* ZnMgSe2 in P-4m2, Mg self-interstitial (Mg_i), under the most favorable growth conditions for the defect: r2SCAN+rVV10 with HSE06 band edges (remark: further charges may be stable) formation energy with Fermi level in mid gap 1.29 eV
* Ba2Si3O8 in P21/c, N on O's site, site 4e at 0.5 0.65 0.71, in the growth that favours it most: r2SCAN with HSE06 band edges formation energy with Fermi level in mid gap 1.67 eV